{"formula": "PdCrO4", "sg": "Cmmm, No. 65", "xc": "AM05", "remark": "other calculations of this phase find no net moment", "magnetic moment per formula unit [μB]": 1.55}
{"formula": "CoPt", "sg": "Pm-3m, No. 221", "xc": "PW91", "remark": "another spin order may be lower", "total magnetic moment [μB per formula unit]": 2.30}
{"formula": "TiSiAs", "sg": "P4/nmm, No. 129", "xc": "DFT-PBEsol", "total spin moment [μB per formula unit]": 0.00}
{"formula": "Ca4CdO5", "sg": "I4/m, No. 87", "xc": "DFT-r2SCAN", "net moment [μB/formula unit]": 0.00}